Calculated properties

## CdAl₄O₇ in C2/c, monoclinic
r2SCAN results
cadmium phonon band centre: 127 cm-1
aluminum phonon band centre: 474 cm-1
oxygen phonon band centre: 497 cm-1

## painite (CaAl₉ZrO₁₅(BO₃))
r2SCAN results
calcium phonon band centre: 197 cm-1
aluminum phonon band centre: 430 cm-1
zirconium phonon band centre: 252 cm-1
boron phonon band centre: 930 cm-1
oxygen phonon band centre: 529 cm-1

## lithium hexafluoroaurate in R3̄, rhombohedral
r2SCAN results
lithium phonon band centre: 306 cm-1
gold phonon band centre: 197 cm-1
fluorine phonon band centre: 329 cm-1

## M-yttrium orthotantalate in C2/c, monoclinic
r2SCAN results
yttrium phonon band centre: 189 cm-1
tantalum phonon band centre: 184 cm-1
oxygen phonon band centre: 458 cm-1